DFT results

Au₅BiPd₄ in C2/m, #12 | HSE | calculated energy gap: 0.0 eV
O₄SiTi in Cmmm, #65 | AM05 | calculated energy gap: 1.0 eV
NTi, shear strain of +1.2% between the [001] and [110] directions | PBEsol+DMFT | calculated energy gap: 0.0 eV; vs experiment: unstrained NTi (rock-salt (B1), Fm-3m): band gap 0 eV (a metal, no gap)
PtS₁₀Sn₂Zr₂ in P3̄m1, #164, pressurized to 0.5 GPa | vdW-DF-cx | calculated energy gap: 0.4 eV
K₂HfSi₃O₉·H₂O in P2₁2₁2₁, #19 | G0W0 with spin-orbit coupling | calculated energy gap: 8.2 eV
La6BiAs2P3 in C2/m | HSE | calculated energy gap: 0.0 eV
B4AsP3 in Cm | HSE | calculated energy gap: 1.7 eV
B₂Ge₂H₁₂N₂ in P2₁/c, #14 | HSE | calculated energy gap: 5.1 eV
B₂CRh₂Y in I4/mmm, #139 | HSE12 | calculated energy gap: 0.0 eV
GaIrO₄ in P2₁/c, #14 | HSE | calculated energy gap: 1.1 eV
CaCl₆GeNa₂ in R3, #146, pressurized to 0.5 GPa | HSEsol | calculated energy gap: 5.0 eV
NiSb4Te7 in P-3m1, at 8 GPa | optPBE-vdW | calculated energy gap: 0.0 eV
NbTi₂ in Fd3̄m, #227 | mBEEF | calculated energy gap: 0.0 eV; vs experiment: NbTi2 (phase not stated): band gap 0 eV (a metal, no gap)
CuNi₂Ti₃ in P3̄m1, #164 | r²SCAN | calculated energy gap: 0.0 eV
AlK₂LiP₂ in Ibam, #72 | r²SCAN | calculated energy gap: 2.3 eV
AlSe₂Tl in I4/mcm, #140 | HSE | calculated energy gap: 1.0 eV
AsInTeZn in Pmn2₁, #31 | an optimally tuned hybrid with spin-orbit coupling | calculated energy gap: 1.3 eV
Gd2O3 in Ia-3, on the r2SCAN structure | r2SCAN0 | calculated energy gap: 6.2 eV; vs experiment: band gap 5.3 eV (bixbyite)
AsLa₄N₂Sb₂ in C2/m, #12 | r2SCAN+rVV10 | calculated energy gap: 0.0 eV
CaO₅Te₂ in P2₁/c, #14 | B3LYP | calculated energy gap: 5.3 eV
Cs₂O₁₂ReU₃ in R3̄m, #166 | r2SCAN+U | calculated energy gap: 1.3 eV
IrKS₂ in P3̄m1, #164 | GW (G₀W₀@HSE06) | calculated energy gap: 2.6 eV
N₃NbTa₂ in P6̄2c, #190 | DFT-LDA | calculated energy gap: 0.0 eV
SrMg3SiN4 in I41/a | HSE06+D3 | calculated energy gap: 4.1 eV; vs experiment: band gap 3.9 eV